DFT results

Formula; Space group; Method; Result
NpBa2RbS5; Immm; r²SCAN+rVV10; "a-axis hole mass mh,a 1.0 m_e; hole effective mass along b 16 m_e"
InSb3S6; P21/m; r²SCAN+rVV10; "hole effective mass along b 0.82 m_e; hole band mass in a direction inclined at 4° to [100] 1.0 m_e; hole effective mass at 4° from the normal to the ab plane 4.8 m_e"
Ba2MgBiSb; Cmc21; r²SCAN+rVV10; "a-axis hole mass mh,a 0.44 m_e; hole effective mass along b 0.70 m_e; effective mass of holes in the c direction 1.0 m_e"
C10H8CuN10; P21/c; r²SCAN+rVV10; "hole effective mass at 15° from [10−1] 3.4 m_e; hole effective mass at 7° from [101] 8.1 m_e; hole effective mass along b 33 m_e"
AmFr2Te3O12; R-3m; r2SCAN; "in-plane (ab) hole effective mass 17 m_e; effective mass of holes in the c direction 9.5 m_e"
K2RuONBr5; Pnma; r²SCAN+rVV10; "hole effective mass along b 2.8 m_e; a-axis hole mass mh,a 24 m_e"
Np2BrF6; C2/m; r2SCAN; "hole effective mass along b 16 m_e; hole effective mass at 20° from [101] 17 m_e"
Zr2MnNa2S6; C2/m; r2SCAN; "hole effective mass along b 2.8 m_e; hole effective mass perpendicular to the bc plane 4.7 m_e; effective mass of holes in the c direction 16 m_e"
Li3Sc3GeS8; R-3m; r2SCAN; "in-plane (ab) hole effective mass 0.52 m_e; effective mass of holes in the c direction 3.6 m_e"
ScRaF5; Cmcm; r2SCAN; "effective mass of holes in the c direction 0.79 m_e; a-axis hole mass mh,a 23 m_e; hole effective mass along b 26 m_e"
Ru2K3RbO8; P-3m1; r2SCAN; "in-plane (ab) hole effective mass 13 m_e; effective mass of holes in the c direction 42 m_e"
Y4Se5S; C2/m; r²SCAN+rVV10; "mh* (8° from a*) 0.51 m_e; hole effective mass along b 0.79 m_e; hole effective mass mh* at 8° from [001] 0.98 m_e"